Simulation summary

* BiInSe<sub>3</sub> (Pnma): G0W0 from r²SCAN (with r²SCAN's spin-orbit coupling added) computed lowest direct energy gap at the G0W0 level including spin–orbit interaction 1.58 eV, computed E<sub>g</sub>,dir − E<sub>g</sub> (G0W0+SOC) 0.21 eV